Q: What does DFT (r2SCAN) give for the Mg-Au-Al compound Mg2Au6Al [P42/mnm]?
A: The states at the Fermi level per eV per atom of its element (Au 5d) is 0.051 and the states at the Fermi level per eV per atom of its element (Al 3p) is 0.32.

Q: What does DFT (r2SCAN) give for the Y-Pt-Ga compound YPtGa4 [P-1]?
A: The states at the Fermi level per eV per atom of its element (Y 4d) is 0.44, the states at the Fermi level per eV per atom of its element (Pt 5d) is 0.19, the states at the Fermi level per eV per atom of its element (Ga 4s) is 0.041 and the states at the Fermi level per eV per atom of its element (Ga 4p) is 0.17.

Task: estimate the DFT (r2SCAN) result for the yttrium platinum phosphide Y2Pt4P3 [I-4m2].
Answer: states at the Fermi level per eV per atom of its element (Y 4d) 0.45, states at the Fermi level per eV per atom of its element (Pt 5d) 0.16 and states at the Fermi level per eV per atom of its element (P 3p) 0.13

Q: What does DFT (r2SCAN) give for the yttrium platinum germanide YPt2Ge2 [P4/nmm]?
A: The states at the Fermi level per eV per atom of its element (Y 4d) is 0.72, the states at the Fermi level per eV per atom of its element (Pt 5d) is 0.37, the states at the Fermi level per eV per atom of its element (Ge 4s) is 0.087 and the states at the Fermi level per eV per atom of its element (Ge 4p) is 0.34.

Task: estimate the DFT (r2SCAN) result for the titanium manganese arsenide Ti6MnAs2 [P-62m].
Answer: states at the Fermi level per eV per atom of its element (Ti 3d) 0.81, states at the Fermi level per eV per atom of its element (Mn 3d) 0.51, states at the Fermi level per eV per atom of its element (As 4s) 0.006 and states at the Fermi level per eV per atom of its element (As 4p) 0.062

Task: estimate the DFT (r2SCAN) result for the Mn-Pd-Sn compound MnPd5Sn3 [P63/mcm].
Answer: states at the Fermi level per eV per atom of its element (Mn 3d) 0.21, states at the Fermi level per eV per atom of its element (Pd 4d) 0.19, states at the Fermi level per eV per atom of its element (Sn 5s) 0.048 and states at the Fermi level per eV per atom of its element (Sn 5p) 0.31

Q: What does r2SCAN+rVV10 give for CsNiUSe3 [Cmcm]?
A: The states at the Fermi level per eV per atom of its element (Ni 3d) is 0.59, the states at the Fermi level per eV per atom of its element (U 6d) is 0.10, the states at the Fermi level per eV per atom of its element (U 5f) is 0.98 and the states at the Fermi level per eV per atom of its element (Se 4p) is 0.074.

Task: estimate the DFT (r2SCAN) result for the manganese iron zinc carbide MnFe2ZnC [P4/mmm].
Answer: states at the Fermi level per eV per atom of its element (Mn 3d) 0.39, states at the Fermi level per eV per atom of its element (Fe 3d) 0.79, states at the Fermi level per eV per atom of its element (Zn 3d) 0.009 and states at the Fermi level per eV per atom of its element (C 2p) 0.16

Task: estimate the DFT (r2SCAN) result for NiAs [P-6m2].
Answer: states at the Fermi level per eV per atom of its element (Ni 3d) 0.60, states at the Fermi level per eV per atom of its element (As 4s) 0.10 and states at the Fermi level per eV per atom of its element (As 4p) 0.37

Q: What does DFT (r2SCAN) give for the lanthanum gold arsenide LaAu4As [F-43m]?
A: The states at the Fermi level per eV per atom of its element (La 5d) is 0.076, the states at the Fermi level per eV per atom of its element (La 4f) is 0.011, the states at the Fermi level per eV per atom of its element (Au 5d) is 0.007, the states at the Fermi level per eV per atom of its element (As 4s) is 0.003 and the states at the Fermi level per eV per atom of its element (As 4p) is 0.095.

Q: What does r2SCAN+rVV10 give for the calcium yttrium telluride CaY3Te4 [Cmmm]?
A: The states at the Fermi level per eV per atom of its element (Ca 3d) is 0.30, the states at the Fermi level per eV per atom of its element (Y 4d) is 1.05, the states at the Fermi level per eV per atom of its element (Te 5s) is 0.006 and the states at the Fermi level per eV per atom of its element (Te 5p) is 0.074.

Q: What does DFT (r2SCAN) give for Y4CuPSe2 [P2/m]?
A: The states at the Fermi level per eV per atom of its element (Y 4d) is 0.81, the states at the Fermi level per eV per atom of its element (Cu 3d) is 0.056, the states at the Fermi level per eV per atom of its element (P 3p) is 0.097 and the states at the Fermi level per eV per atom of its element (Se 4p) is 0.089.

Task: estimate the DFT (r2SCAN) result for the Ca-Ag-Al compound CaAg10Al2 [Fmmm].
Answer: states at the Fermi level per eV per atom of its element (Ca 3d) 0.30, states at the Fermi level per eV per atom of its element (Ag 4d) 0.041 and states at the Fermi level per eV per atom of its element (Al 3p) 0.41

Task: estimate the DFT (r2SCAN) result for V2WRu [Fm-3m].
Answer: states at the Fermi level per eV per atom of its element (V 3d) 0.35, states at the Fermi level per eV per atom of its element (W 5d) 0.22 and states at the Fermi level per eV per atom of its element (Ru 4d) 0.16

Q: What does DFT (r2SCAN) give for the Pd-Ag compound Pd3Ag2 [R-3m]?
A: The states at the Fermi level per eV per atom of its element (Pd 4d) is 1.00 and the states at the Fermi level per eV per atom of its element (Ag 4d) is 0.040.

Q: What does DFT (r2SCAN) give for AgRhTeO6 [P-31c]?
A: The states at the Fermi level per eV per atom of its element (Ag 4d) is 0.86, the states at the Fermi level per eV per atom of its element (Rh 4d) is 1.32, the states at the Fermi level per eV per atom of its element (Te 5s) is 0.013, the states at the Fermi level per eV per atom of its element (Te 5p) is 0.040 and the states at the Fermi level per eV per atom of its element (O 2p) is 0.32.

Q: What does DFT (r2SCAN) give for the vanadium aluminum phosphide V6AlP [Pm-3]?
A: The states at the Fermi level per eV per atom of its element (V 3d) is 1.28, the states at the Fermi level per eV per atom of its element (Al 3p) is 0.37 and the states at the Fermi level per eV per atom of its element (P 3p) is 0.090.

Task: estimate the DFT (r2SCAN) result for the V-Fe-Rh compound VFe5Rh6 [P2/m].
Answer: states at the Fermi level per eV per atom of its element (V 3d) 1.16, states at the Fermi level per eV per atom of its element (Fe 3d) 0.66 and states at the Fermi level per eV per atom of its element (Rh 4d) 0.34

Q: What does DFT (r2SCAN) give for Ca3Pd2In3 [P-62m]?
A: The states at the Fermi level per eV per atom of its element (Ca 3d) is 0.33, the states at the Fermi level per eV per atom of its element (Pd 4d) is 0.18, the states at the Fermi level per eV per atom of its element (In 5s) is 0.031 and the states at the Fermi level per eV per atom of its element (In 5p) is 0.70.

Q: What does DFT (r2SCAN) give for the Ta-W-Mo compound TaWMo2 [P4/mmm]?
A: The states at the Fermi level per eV per atom of its element (Ta 5d) is 0.26, the states at the Fermi level per eV per atom of its element (W 5d) is 0.22 and the states at the Fermi level per eV per atom of its element (Mo 4d) is 0.44.

Task: estimate the DFT (r2SCAN) result for the Sc-Rh-Ir compound Sc2RhIr [P4/mmm].
Answer: states at the Fermi level per eV per atom of its element (Sc 3d) 0.15, states at the Fermi level per eV per atom of its element (Rh 4d) 0.32 and states at the Fermi level per eV per atom of its element (Ir 5d) 0.18

Task: estimate the DFT (r2SCAN) result for the palladium zinc phosphide Pd8Zn3P2 [Cmmm].
Answer: states at the Fermi level per eV per atom of its element (Pd 4d) 0.16, states at the Fermi level per eV per atom of its element (Zn 3d) 0.005 and states at the Fermi level per eV per atom of its element (P 3p) 0.39

Task: estimate the DFT (r2SCAN) result for the Sr-Zn-Al compound SrZn2Al4 [Cmmm].
Answer: states at the Fermi level per eV per atom of its element (Sr 4d) 0.30, states at the Fermi level per eV per atom of its element (Zn 3d) 0.008 and states at the Fermi level per eV per atom of its element (Al 3p) 0.25

Q: What does DFT (r2SCAN) give for the Er-Pd-Ga compound ErPdGa [Pnma]?
A: The states at the Fermi level per eV per atom of its element (Er 5d) is 0.59, the states at the Fermi level per eV per atom of its element (Pd 4d) is 0.19, the states at the Fermi level per eV per atom of its element (Ga 4s) is 0.042 and the states at the Fermi level per eV per atom of its element (Ga 4p) is 0.62.